DFT results

Tl₂Ti(IO₃)₆ in R3̄, No. 148 by DFT-r2SCAN → elastic constant (C15) 5.6 GPa
hexagonal Laves phase LuOs₂ by DFT-r2SCAN → elastic constant (C11) 318 GPa, elastic constant (C12) 203 GPa, elastic constant (C13) 202 GPa, elastic constant (C33) 300 GPa, elastic constant (C44) 65.5 GPa
MnAl in Pmma, No. 51 by DFT-r2SCAN → elastic constant (C11) 240 GPa, elastic constant (C12) 41.1 GPa, elastic constant (C13) -0.9 GPa, elastic constant (C22) 214 GPa, elastic constant (C23) 59.1 GPa, elastic constant (C33) 193 GPa
C₁₅H₁₁ClO₂ in P1̄, No. 2 by r²SCAN+rVV10 → elastic constant (C24) -0.5 GPa, elastic constant (C25) 0.1 GPa, elastic constant (C26) 0.8 GPa, elastic constant (C34) -1.2 GPa, elastic constant (C35) 3.6 GPa, elastic constant (C36) -2.6 GPa
CaBi2FeO6 in R3 by r²SCAN+U and HSE06 → elastic constant (C15) 1.3 GPa
Hf5O2N5 in C2/m by DFT-r2SCAN → elastic constant (C11) 493 GPa, elastic constant (C12) 134 GPa, elastic constant (C13) 163 GPa, elastic constant (C22) 569 GPa, elastic constant (C23) 124 GPa, elastic constant (C33) 410 GPa
FePd₆Bi in P4/mmm, No. 123 by DFT-r2SCAN → elastic constant (C11) 212 GPa, elastic constant (C12) 138 GPa, elastic constant (C13) 133 GPa, elastic constant (C33) 205 GPa, elastic constant (C44) 62.1 GPa, elastic constant (C66) 64.2 GPa
RuNbO₄ in I4₁md, No. 109 by DFT-r2SCAN → elastic constant (C11) 561 GPa, elastic constant (C12) 38.9 GPa, elastic constant (C13) 180 GPa, elastic constant (C33) 337 GPa, elastic constant (C44) 99.9 GPa, elastic constant (C66) 37.9 GPa
beta-Mg₂P₂O₇ in C2/m, No. 12 by DFT-r2SCAN → elastic constant (C46) 0.5 GPa
ZrMoB₃ in Cmcm, No. 63 by DFT-r2SCAN → elastic constant (C11) 448 GPa, elastic constant (C12) 180 GPa, elastic constant (C13) 153 GPa, elastic constant (C22) 568 GPa, elastic constant (C23) 101 GPa, elastic constant (C33) 586 GPa
NiPNO₅ in Pmn2₁, No. 31 by r²SCAN+U+rVV10 (remark: elastically unstable) → elastic constant (C11) 188 GPa, elastic constant (C12) 15.6 GPa, elastic constant (C13) 9.0 GPa, elastic constant (C22) 26.5 GPa, elastic constant (C23) 12.5 GPa, elastic constant (C33) 49.7 GPa
Mo2O4(PO4) in P212121 by r²SCAN+U → elastic constant (C11) 118 GPa, elastic constant (C12) 17.8 GPa, elastic constant (C22) 143 GPa, elastic constant (C23) 43.8 GPa, elastic constant (C33) 193 GPa